r2SCAN+U shifted to the HSE06 gap predicts that SrLa<sub>3</sub>Mn<sub>3</sub>CrO<sub>12</sub> (space group R3, no. 146) has an ordinary refractive index at 589 nm of 1.68 and a real part of the refractive index for E ∥ c at 589 nm of 2.46.
r2SCAN+rVV10 shifted to the HSE06 gap gives Cs<sub>2</sub>TlBi (space group P2<sub>1</sub>/m, no. 11) a n at 589 nm along the indicatrix axis 42° from the crystallographic c axis of 2.34, a real part of the refractive index for E ∥ b at 589 nm of 3.60 and a 589 nm refractive index along an indicatrix axis inclined at 22° to a of 3.48.